DFT results

Compound; Symmetry; System; Method; Remark; Result
YCo2GaC; Cmcm; -; r²SCAN; -; "electron occupation of the 4d subshell per yttrium atom 2.1; electron occupation of the 3d subshell per cobalt atom 7.8; centre of gravity of the occupied Co 3d states with respect to the Fermi energy -2.04 eV; electron occupation of the 4s subshell per gallium atom 1.2; centre of gravity of the occupied Ga 4s states with respect to the Fermi energy -7.06 eV; electron occupation of the 4p subshell per gallium atom 2.5"
Cs4RbK3F8; R-3m; -; r²SCAN; -; "absolute value of the nuclear quadrupole coupling constant of potassium 1.98 MHz; highest zero-field quadrupole resonance frequency of the K nuclei 1.01 MHz"
C4H12AlN; P2_1/c; -; r2SCAN+rVV10; -; "electron effective mass m_e* at 20° to [10−1] 1.7 m_0; electron effective mass m_e* at 22° to [101] 2.1 m_0; electron effective mass along b 5.9 m_0"
KLaSeTe; R3m; -; TASK; -; hole effective mass m_h* harmonically averaged over directions 0.757 m_0
Ag2SnSe3; Imm2; interstitial Ag, in the growth that favours it most; r2SCAN+rVV10 with HSE06 band edges; -; formation energy with the Fermi level at midgap 0.41 eV
Ag6AuGa; P4/mmm; -; r²SCAN; -; "450 nm reflectance 85 %; 550 nm reflectance 88 %; 633 nm reflectance 87 %; 650 nm reflectance 87 %"
P8SeS5; C2/m; -; rev-vdW-DF2; -; formation energy 0.01 eV/atom
Cd5TeS4; I-4m2; electrons; r2SCAN+SOC; The undoped crystal's own electrons and holes change the coefficient by 10 μV/K or more up to 10¹⁸ per cm³ at 900 K, and the second set's often at heavier doping and lower temperature too. Those values hang on the gap, and on giving electrons and holes the same relaxation time. r2SCAN usually makes a gap too narrow. HSE06 gives these bands a gap of 1.21 eV; "Seebeck coefficient S at T = 300 K and doping concentration 1e+18 cm⁻³ -241 μV K⁻¹; Seebeck coefficient S at T = 300 K and doping concentration 1e+19 cm⁻³ -87 μV K⁻¹; Seebeck coefficient S at T = 300 K and doping concentration 1e+20 cm⁻³ -25 μV K⁻¹"
Ru3Ni; Pmm2; under biaxial strain of -1.5% in the (001) plane; r²SCAN; -; "unit-cell parameter a 2.654 Å; b lattice parameter 4.118 Å; length of lattice vector c 4.635 Å; density 11.86 g/cm3; average nearest-neighbour interatomic distance 2.556 Å; distance from nickel to the closest atom in its first coordination shell 2.538 Å"
CuFe2H2As2O10; P-1; -; r2SCAN+U; -; "m*_DOS (electrons) 7.6 m_0; N_c at 300 K 5.3e+20 per cm³; energy distance to the next-lowest conduction band with the same spin orientation 0.06 eV; hole effective mass m_p* 9.7 m_0; effective hole mass for density of states calculations 8.4 m_0; valence band effective density of states N_v at 300 K 6.1e+20 per cm³"
Nb2NiSe2S4; C2/m; n-type conduction; HSE06+SOC; -; "peak relaxation-time-normalized power factor at 300 K 0.17 ×10¹⁰ W/(m K² s); peak relaxation-time-normalized power factor at 600 K 0.24 ×10¹⁰ W/(m K² s); peak relaxation-time-normalized power factor at 900 K 0.44 ×10¹⁰ W/(m K² s)"
WPd3; I4/mmm; -; AM05; -; V/N 14.4 Å^3/atom